Simulation summary

[PET-MAD-S 1.6 (machine-learned potential)] cubic aluminium arsenide: unit-cell volume = 183.4 Å³, number of atoms in the cell = 8, volume per atom = 22.93 Å³